[DFT (r2SCAN)] Fe4Pd2Pt3 (space group C2/m): site moments (Pd) = 0.31 μB
[HSE06 + SOC] barium hexafluorotitanate (space group R-3m), n-type conduction (remark: The electrons are so heavy that they may hop rather than move in bands, which the calculation assumes): Seebeck coefficient at 600 K (doping 1e+18 per cm³) = -846 μV/K, Seebeck coefficient at 600 K (doping 1e+19 per cm³) = -647 μV/K, Seebeck coefficient at 600 K (doping 1e+20 per cm³) = -449 μV/K, Seebeck coefficient at 600 K (doping 1e+21 per cm³) = -250 μV/K
[hybrid DFT (HSE06)] Cu2Te3Y (space group C2/m): calculated band gap = 0.00 eV
[DFT (r2SCAN)] Sb2TiZr (space group P21): shear modulus = 57.7 GPa, Young's modulus = 147 GPa, Poisson ratio = 0.27, density = 7.45 g/cm³, hydrostatic bulk modulus = 109 GPa, universal anisotropy index = 0.23
[DFT (r2SCAN)] Ni2Sc3Zn9 (space group Immm): lowest plasma frequency of any direction = 3.84 eV, highest plasma frequency of any direction = 4.50 eV, plasma frequency along a = 4.50 eV, plasma frequency along b = 3.88 eV, plasma frequency along c = 3.84 eV, root-mean-square Fermi velocity = 3.88 10⁵ m/s
[DFT (r2SCAN)] La2YHfP4 (space group P2/m): formation energy = -1.71 eV/atom
[DFT (r2SCAN)] Ti8Co2ZnC8 (space group I4/mmm): largest atomic moment = 1.55 μB, magnetisation = 0.00 T, size of the spin polarisation at Fermi level = 0.00 %, lead of parallel spins over the best other order = -5 meV per magnetic atom
[r2SCAN with HSE06 band edges] barium tetragermanate (space group P321), Ge vacancy, site 6g at 0.15 0.66 0.59: zero phonon line (electron capture at charge -1) = 2.66 eV, relaxation energy (electron capture at charge -1) = 2.23 eV, mean phonon energy (electron capture at charge -1) = 80 meV, classical barrier to nonradiative capture (electron capture at charge -1) = 0.02 eV
[r2SCAN+rVV10] As3Au5Ge2 (space group P-1), no spin: volume = 20.6 Å³/atom
[hybrid DFT (HSE06)] AgInTe2 (110) (I-42d)/AgI (110) (F-43m) heterojunction (remark: not checked against measurements): valence offset (film less substrate) = 0.58 eV, conduction offset (film less substrate) = -0.89 eV
[DFT (r2SCAN)] GaPd2Y2 (space group Immm): colour CIELAB (L*) = 79, colour CIELAB (a*) = 1, colour CIELAB (b*) = 18, colour CIELAB (C*) = 18
[DFT (r2SCAN)] As2Mg4Te (space group P63/mmc): shear modulus = 26 GPa, Young's modulus = 67 GPa
[r2SCAN+rVV10] Cl4Ga2I4Pt (space group C2/m): quadrupole coupling size (I) = 1045 MHz, highest NQR line (I) = 304 MHz
[evGW0] claudetite I (arsenic trioxide), on the r2SCAN+rVV10 structure: calculated least direct gap = 6.39 eV [experiment: band gap = 4.0 eV (monoclinic)]
[DFT (r2SCAN)] F in an interfacial interstitial site of the Si0.5Ge0.5/Si(001) heterostructure, 0.84×10¹⁴ per cm² (remark: the alloy is an ordered stand-in): segregation energy (from the interior of Si) = 0.00 eV, segregation energy (from the interior of Si0.5Ge0.5) = 0.07 eV
[r2SCAN+rVV10] B2CaH16N4 (space group C2/m): quadrupole coupling size (B) = 0.290 MHz, highest NQR line (B) = 0.165 MHz, field gradient Vzz (N) = -10.3 ×10²¹ V/m², field gradient's asymmetry (N) = 0.81, quadrupole coupling size (N) = 5.08 MHz, highest NQR line (N) = 4.83 MHz
[r2SCAN+U] lead nickel tungstate (space group Fm-3m): magnetic moment = 0.00 μB/atom
[DFT (r2SCAN)] hcp hafnium, dilute Sb impurity (remark: it replaces Hf): heat of solution from its element = -0.96 eV, heat of solution at saturation = 0.79 eV, change of volume = -3.0 Å³ per solute atom
[EAM (force field)] Ag5Al (space group P4/mmm), +1.5% uniaxial strain along [100], other dimensions held: energy relative to the unstrained cell = 1.626 meV/atom, uniaxial stress, positive in tension = 1.955 GPa
[DFT (r2SCAN)] Sc3In2AlN6 (space group P-3m1), C substituting for N (site 3 of 3), 1 in 18: substitution energy = 3.86 eV
[DFT (r2SCAN)] (210)-oriented As3Ga4P surface (space group P-43m), terminated by half a layer of As, with 2 Ga beneath, from the bulk band edges: surface electron affinity = 3.89 eV
[r2SCAN+U] F2O4V3 (space group Pc): other spins edge below the valence band top = 2.17 eV, other spins edge above the conduction band bottom = 1.28 eV
[DFT (r2SCAN)] MnInO3 (space group P63/mmc), Mn 2p core level, reference: ferromagnetic MnP, in space group 62: initial state part of the shift = 0.06 eV
[r2SCAN+rVV10] Br5RbSrZn (space group C2/c): volume = 36.2 Å³/atom